- Ca3YHf2As6 (space group C2/m, no. 12): r²SCAN electrons per atom (filled shells, Y 4d) 2.0, electrons per atom (filled shells, Hf 5d) 2.7, electrons per atom (filled shells, As 4s) 1.6, band centre from the Fermi level (filled shells, As 4s) -10.00 eV, electrons per atom (filled shells, As 4p) 4.2, band centre from the Fermi level (filled shells, As 4p) -1.87 eV
- ZrTiCS (space group P-6m2, no. 187): r²SCAN field gradient Vzz (Zr) 0.82 ×10²¹ V/m², field gradient's asymmetry (Zr) 0.00, quadrupole coupling size (Zr) 3.51 MHz, highest NQR line (Zr) 1.05 MHz, field gradient Vzz (Ti) 0.29 ×10²¹ V/m², field gradient's asymmetry (Ti) 0.00
- IrO2 (space group P42/mnm): r²SCAN lowest optical phonon at the zone centre (negative if imaginary) 179.2 cm⁻¹
- YSbSe3 (space group P2_1/m, no. 11), zirconium substitutional on yttrium, growth conditions giving the lowest defect formation energy: r2SCAN+rVV10 with HSE06 band edges (remark: further charges may be stable) formation energy with Fermi level at valence band top (charge +1) -0.28 eV
- LaRuAl4Ge2 (space group P4/mmm): r²SCAN field gradient Vzz (Ge) 6.07 ×10²¹ V/m², field gradient's asymmetry (Ge) 0.00, quadrupole coupling size (Ge) 28.8 MHz, highest NQR line (Ge) 4.80 MHz
- Pr6Pd13Cd4 (space group Im-3m, no. 229): r²SCAN states at the Fermi level 0.30 per eV per atom
- CaCdTe2O8 (space group P2/c, no. 13): r²SCAN formation energy -1.57 eV/atom
- Tl2AgGeCl5 (space group Cmc21): r2SCAN+rVV10 energy above hull 44 meV/atom, cohesive energy 3.05 eV/atom, density 5.24 g/cm³, formation energy with spin-orbit coupling -0.951 eV/atom
- La6Rh2IrTe3 (space group C2/m): r2SCAN+rVV10 permittivity at 633 nm (ε1) 13, permittivity at 633 nm (ε2) 7.1
- Cs4Cu3F10 (space group C2, no. 5): r2SCAN shifted to the HSE06 gap onset of direct absorption at 1 per μm 4.45 eV, computed onset above band gap 0.01 eV, onset of direct absorption at 10 per μm 4.53 eV, direct absorption at 589 nm 0.00 per μm, efficiency of an ideal solar cell 0.5 μm thick by direct absorption 0.0 %
- cubic GaN(110)/cubic IrSb3(110) stack: r2SCAN+rVV10 shortest distance across 2.19 Å
- amorphous MgAl2O4, N on O's site, mean over sites, Fermi level at the valence band's top, against N2 molecules and O2 molecules: r²SCAN (remark: the same calculation in HSE06 failed its lab check; a learned potential made the glass) formation energy (charge +1) 4.99 eV, formation energy (charge 0) 5.52 eV, formation energy (charge -1) 6.67 eV
- PbCu(HF2)F4 (space group P-1, no. 2): r²SCAN electron density of states mass 2.9 m_e, effective density of conduction states at 300 K 1.3e+20 per cm³, hole mass 2.8 m_e, hole density of states mass 4.6 m_e, effective density of valence states at 300 K 2.5e+20 per cm³, distance to the next valence band 0.52 eV
- cubic SrSnO3 (space group Pm-3m): r²SCAN formation energy -2.45 eV/atom
- InGa2Sb3 (space group Cc), electrons: r2SCAN+SOC (remark: The undoped crystal's own electrons and holes change the coefficient by 10 μV/K or more up to 10¹⁸ per cm³ at 600 K and up to 10¹⁹ at 900 K, and the second set's often at heavier doping and lower temperature too. Those values hang on the gap, and on giving electrons and holes the same relaxation time. r2SCAN usually makes a gap too narrow. HSE06 gives these bands a gap of 0.40 eV) highest power factor over relaxation time (with a coefficient of at least 100 microvolt per K, 300 K) 13 ×10¹⁰ W/(m K² s)
- NbCoP (space group Pnma): r²SCAN formation energy -0.88 eV/atom